- PbZnS2 in P-4m2, on the lattice of CdZnS2: RPBE calculated bandgap 0.3 eV
- CsLiO in Cmce: r²SCAN+rVV10 calculated bandgap 2.9 eV